a film of Yb(100) on SnO(001) was studied in r2SCAN+rVV10 (remark: this method failed a lab check: work of separation), where its ideal work of separation (W_sep) equals 0.74 J/m².
sodium cobalt carbonophosphate (P21) was studied in hybrid DFT (HSE06), where its clamped-ion dielectric permittivity ε(∞) equals 2.49, its refr. index equals 1.58, its birefringence Δn equals 0.061, its reflectance in the transparent region below the gap equals 0.050 and its electronic part of the polarisability (α_el) equals 11.9 Å³ per formula unit.
the Ti-Pd-Cu-Sn compound TiPdCuSn (F-43m) was studied in DFT (r2SCAN), where its L* equals 69, its colour parameter a* equals 11, its CIELAB b* equals -10 and its chroma (C*_ab) equals 15.
C20H20I2N8 (P-1) was studied in r2SCAN+rVV10, where its calculated minimum direct band gap equals 2.74 eV and its calculated E_g (with SOC) equals 2.69 eV.
Within DFT (r2SCAN), hafnium manganese cobalt boride (Hf2MnCo5B2) (P4/mbm) is found to have an absolute value of the spin moment μ_S at the Mn site (SOC included) of 3.50 Bohr magnetons and a spin contribution to the total magnetic moment with SOC of 5.63 μB per formula unit.
Within r2SCAN+U+rVV10, ZrSnO3 (R-3) is found to have a rigidity modulus of 24 GPa and a Young's modulus of 60 GPa.
Ra2YO3Cl (P4/nmm) was studied in DFT (r2SCAN), where its conduction-band density-of-states effective mass equals 0.62 m₀, its N_C (300 K) equals 1.2e+19 cm^-3, its energy separation to the next conduction band equals 0.00 eV, its m_h equals 3.2 m₀, its hole DOS mass m_dh equals 7.0 m₀ and its valence-band effective DOS at room temperature equals 4.6e+20 cm^-3.
the Sr-Pb-Bi compound SrPb2Bi (P4/mmm) (ε_biax = +1.6% in the (110) plane, all other strains zero) was studied in DFT (r2SCAN), where its calculated bandgap energy equals 0.0 eV.
Within DFT (r2SCAN), Rb6O(PO4)Cl (F-43m) is found to have a main component V_zz of the EFG tensor at Rb of 9.69 ×10²¹ V/m², an asymmetry parameter of the electric field gradient at Rb of 0.79, a Rb quadrupolar coupling magnitude of 31.3 MHz, a highest-frequency Rb NQR line of 17.2 MHz, a main component V_zz of the EFG tensor at P of 0.00 ×10²¹ V/m² and a main component V_zz of the EFG tensor at Cl of 0.00 ×10²¹ V/m².
Within DFT (r2SCAN), barium strontium gold silicide (BaSrAuSi3) (Fmmm) is found to have a density of states at the Fermi level with spin-orbit coupling of 0.17 per eV per atom.
Within r2SCAN+rVV10, francium protactinium arsenide (FrPaAs2) (R-3m) is found to have an energy above the ground-state hull of 0.0 meV/atom, a ρ of 7.48 g/cm^3 and a DFT+SOC formation energy of -0.968 eV/atom.
ZnAs2Te (R3m) (ε_biax = +1% in the (0001) plane, all other strains zero) was studied in rev-vdW-DF2 (remark: doubtful), where its electron effective mass equals 0.21 m₀.
calcium lanthanum nickel carbide (CaLaNi8C2) (P6/mmm) was studied in DFT (r2SCAN), where its mean atoms-in-molecules (AIM) basin volume for Ca equals 11.4 Å³, its mean atoms-in-molecules (AIM) basin volume for La equals 19.9 Å³, its mean atoms-in-molecules (AIM) basin volume for Ni equals 12.4 Å³ and its mean atoms-in-molecules (AIM) basin volume for C equals 8.5 Å³.
Ti4Mn3Rh (P4/mmm) was studied in DFT (r2SCAN), where its lattice parameter a equals 2.987 angstrom, its unit cell dimension c equals 12.04 angstrom, its ρ equals 7.103 g/cm^3, its mean NN distance equals 2.565 angstrom and its mean interatomic distance between titanium and its 14 nearest neighbouring atoms equals 2.765 angstrom.
Within DFT (r2SCAN), potassium magnesium neptunium oxide (K2MgNpO6) (Fm-3m) is found to have a L* of 51, a colour parameter a* of -2, a CIELAB b* of -10 and a chroma (C*_ab) of 10.
Within DFT (r2SCAN), a (131)-oriented surface of yttrium hafnium nitride (Y5HfN6) (C2/m) (N-terminated, with Y5HfN4 beneath) is found to have a N surface-atom displacement along the outward normal, referenced to the slab center of -0.13 angstrom.